Computed values

crystal  space group  theory  remark  result
tetragonal ScRu4B4 (scandium ruthenium boride)  No. 142  r²SCAN  -  total moment μ_tot 0.00 μB per formula unit
trigonal Li5Mo7Si4N18  No. 156  PBEsol  -  total spin moment per formula unit 0.00 μB
rhombohedral Ca4P2I  No. 166  r²SCAN+rVV10  -  total spin moment 0.00 μB/formula unit
orthorhombic LaFe5P3 (lanthanum iron phosphide)  No. 62  r²SCAN  -  magnetic moment per formula unit 0.00 μB
perovskite calcium manganate  No. 62  r²SCAN+U  -  magnetic moment per formula unit 0.00 μB
orthorhombic Zn2GeON2  No. 36  r²SCAN  -  net magnetic moment 0.00 μB/formula unit
rhombohedral GaAlGe2Te2  No. 160  r²SCAN  -  total magnetic moment 0.00 μB per formula unit
cubic PdNb31N32 (palladium niobium nitride)  No. 221  r²SCAN  -  magnetic moment per formula unit 0.00 μB
monoclinic Na4Eu2GeAs4  No. 9  PBE+U  another spin order may be lower  total magnetic moment 7.00 μB per formula unit
trigonal Ag2CrO2 (silver chromium oxide)  No. 164  r²SCAN  -  total spin moment per formula unit 2.76 μB
cubic BaTaO3 (barium tantalum oxide)  No. 221  r²SCAN  -  net magnetic moment 0.00 μB/formula unit
Na6MnF8  Fm-3m  r²SCAN+U  -  magnetic moment 5.00 μB/formula unit
trigonal Mg4CdSe5 (magnesium cadmium selenide)  No. 156  r²SCAN  -  net moment 0.00 μB/formula unit
orthorhombic Dy2OSe2  No. 62  r²SCAN  4f moments left out  total spin moment per formula unit 0.00 μB
orthorhombic NaFeO3 (sodium iron oxide)  No. 74  r²SCAN+U  -  magnetic moment per formula unit 4.46 μB
Th6Mn23-type Lu6Fe23  Fm-3m  r²SCAN  -  net moment per formula unit 54.28 μB